CuRh$_{3}$Si$_{4}$Y$_{2}$ in P-4m2
functional: r2SCAN
electrons per atom (filled shells, Si 3p): 2.9
band centre from the Fermi level (filled shells, Si 3p): -3.64 eV

BiO$_{3}$Y in R-3
functional: r2SCAN
electrons per atom (filled shells, Y 4d): 1.2
band centre from the valence band top (filled shells, Y 4d): -2.86 eV
electrons per atom (filled shells, Bi 6s): 1.7
band centre from the valence band top (filled shells, Bi 6s): -8.22 eV
electrons per atom (filled shells, Bi 6p): 1.4
band centre from the valence band top (filled shells, Bi 6p): -3.63 eV

Ge$_{3}$La$_{2}$Pd$_{6}$ in P-62m
functional: r2SCAN
field gradient Vzz (La): 0.96 ×10²¹ V/m²
field gradient's asymmetry (La): 0.00
quadrupole coupling size (La): 4.77 MHz
highest NQR line (La): 1.02 MHz
field gradient Vzz (Ge): -1.85 ×10²¹ V/m²
field gradient's asymmetry (Ge): 0.28

AgGaSnS4 in I-4
functional: r2SCAN+rVV10 and r2SCAN
largest shear thickness coupling k2: 3.6 %
largest clamped film e31f: 0.29 C/m²
largest harvesting figure: 1.1 GPa